compound  space group  method  result
YIrBi  F-43m  r2SCAN+rVV10  plasma frequency 4.30 eV; rms Fermi velocity 4.52 ×10⁵ m/s; resistivity times mean free path 12.7 ×10⁻¹⁶ Ω m²
MoCo2Ru  P4/mmm  r²SCAN  plasma frequency 5.74 eV; rms Fermi velocity 5.18 ×10⁵ m/s; resistivity times mean free path 8.13 ×10⁻¹⁶ Ω m²; lowest plasma frequency 5.67 eV; highest plasma frequency 5.88 eV; resistivity times mean free path along best axis 7.47 ×10⁻¹⁶ Ω m²